O4 Sb1 Sc1 (Cmmm, #65) | HSE06+BSE | BSE refractive index at 589 nm: 2.058
Bi1 Nb1 O6 Pb2 (R3, #146) | HSE06+BSE | BSE refractive index at 589 nm: 2.843
LuHI2 (P63/mmc) | HSE06+BSE | BSE refractive index at 589 nm: 2.646
Mg2SnSiN4 (I-42m), -4.5% uniaxial strain along [100], other dimensions held | HSE06+BSE | BSE refractive index at 589 nm: 2.279
Hf1 O4 Sr2 (Pbam, #55), biaxial ε_∥ = +3%, (001) plane | HSE06+BSE | BSE refractive index at 589 nm: 2.046
F8 Si1 Sr2 (C2/m, #12) | HSE06+BSE | BSE refractive index at 589 nm: 1.498
CaTl2CdF6 (P4/mmm), at 3 GPa | HSE06+BSE | BSE refractive index at 589 nm: 1.874
α-PtO2 (P-3m1) | HSE06+BSE | BSE refractive index at 589 nm: 3.131
ordered Ga0.25Al0.75N (Amm2, #38), uniaxial [100] strain of +2%, laterally clamped | G0W0+BSE | BSE refractive index at 589 nm: 2.262
magnesia (Fm-3m, #225), under +4.5% shear between [001] and [110] | HSE06+BSE | BSE refractive index at 589 nm: 1.850 [experimental value: unstrained MgO (periclase, Fm-3m): refractive index = 1.74 (visible light)]
calcium ferrite-type CaAl2O4 (Pnma, #62), P = 16 GPa | HSE06+BSE | BSE refractive index at 589 nm: 1.875 [experimental value: CaAl2O4 (P21/c) at ambient pressure: refractive index = 1.643 (at 589 nm)]
K1 Li1 O1 (Cmce, #64), under +0.75% shear between [100] and [010] | G0W0+BSE | BSE refractive index at 589 nm: 1.833
Be1 Ga2 N4 Si1 (I-42m, #121), constrained to the BeAl2SiN4 lattice | HSE06+BSE | BSE refractive index at 589 nm: 2.263
Cs1 Li1 S1 (P-6m2, #187), constrained to the CsLiSe lattice | HSE06+BSE | BSE refractive index at 589 nm: 2.241
Mg3 S4 Sr1 (P4/mmm, #123) | HSE06+BSE | BSE refractive index at 589 nm: 2.589
Ir1 P1 S1 (P213, #198) | HSE06+BSE | BSE refractive index at 589 nm: 3.934